DFT results

The (3 0 1) face of tetragonal Sr4Ca11TiO16 (space group I4/mmm) was studied in r²SCAN (remark: may be polar), where its surface energy σ equals 0.83 J/m².
tetragonal Sr2Au3In4Ga (space group P-4m2) was studied in r²SCAN, where its average QTAIM atomic volume of Sr equals 20.6 Å^3, its average QTAIM atomic volume of Au equals 30.3 Å^3, its average QTAIM atomic volume of In equals 23.5 Å^3 and its average QTAIM atomic volume of Ga equals 22.7 Å^3.
The (11-20) face of trigonal CaScPt2Ga2 (space group P-3m1) (6.6 Å film) was studied in HSE12s, where its WF equals 3.65 eV.
monoclinic C6H8AgBrN2 (space group P21/c) was studied in r2SCAN+rVV10, where its energy above the convex hull equals 191 meV/atom, its E_coh equals 4.51 eV per atom and its ρ_calc equals 2.55 g/cc.
Within r2SCAN+rVV10, Ti5Se4(100) (I4/m) grown on InGaP2(100) (P-4m2) [zincblende (110)] is found to have a shortest distance across the interface of 2.53 Å and an interface dipole of -1.00 eV.
Within r²SCAN, tetragonal Ni4Pd5 (space group I4/mmm) is found to have a net magnetic moment μ of 0.55 μB/atom.
orthorhombic Y3NiZn2 (space group Pnma) was studied in r²SCAN, where its nickel electric field gradient (Vzz) equals 5.35 ×10²¹ V/m², its quadrupole asymmetry parameter for nickel equals 0.90, its magnitude of the Ni quadrupole coupling constant equals 21.0 MHz and its highest NQR transition frequency for Ni equals 11.8 MHz.
Within r2SCAN+rVV10, a-SiSrON (34.4 at.% Si, 6.1 at.% Sr, 28.6 at.% O and 30.9 at.% N) (remark: a learned potential made the glass; this method failed its lab check; its conductivities tend to be low) is found to have a harmonic Allen-Feldman heat conductivity at 300 K of 0.896 W/(m·K) and a thermal diffusivity (300 K) of 0.473 mm²/s.
Within r²SCAN, tetragonal SrCaMg (space group I4mm) (remark: metallic, and in good metals electrons carry most of the heat) is found to have a Pugh ratio (K/G) of 1.69, a longitudinal wave speed cL of 3.99 km s⁻¹, a speed of sound (transverse waves) of 2.30 km s⁻¹, a mean acoustic wave velocity of 2.55 km s⁻¹, a Debye temperature (ΘD) of 223 K and a κL,min of 0.41 W/(m·K).
trigonal ordered LiI0.5Br0.5 (space group P3m1) was studied in r2SCAN+rVV10, where its effective mass of electrons equals 0.41 m_0.
Within r²SCAN, TlPS2Se2 (space group P1) (remark: without LO-TO splitting) is found to have a highest optical phonon frequency at Γ of 530 1/cm.
CsAuSe3 (space group C2/c) was studied in r2SCAN+rVV10 and r2SCAN, where its position of the strongest infrared absorption band equals 233 1/cm, its highest infrared intensity among the vibrational modes equals 33.5 km/mol, its IR intensity summed over all modes equals 129 km/mol and its maximum polar-mode LO frequency ωLO equals 237 1/cm.
Within HSE06, orthorhombic LiMg2AlS4 (space group Pmn21) is found to have a calculated direct band gap of 4.95 eV and a calculated E_gap with SO coupling of 4.93 eV.
CaIr2In9 (space group P6/mmm) was studied in PBEsol, where its formation energy from the elements equals -0.20 eV per atom.
trigonal TaNiAs2 (space group P-3m1) was studied in r²SCAN, where its tantalum electric field gradient (Vzz) equals -13.8 ×10²¹ V/m², its quadrupole asymmetry parameter for tantalum equals 0.00, its magnitude of the Ta quadrupole coupling constant equals 1056 MHz, its highest NQR transition frequency for Ta equals 226 MHz, its nickel electric field gradient (Vzz) equals -0.15 ×10²¹ V/m² and its quadrupole asymmetry parameter for nickel equals 0.00.
arsenopyrite-type rhodium diphosphide was studied in r²SCAN, where its Fröhlich polaron binding energy Ep (hole) equals 6 meV and its binding energy Eb of the Frohlich electron polaron equals 13 meV.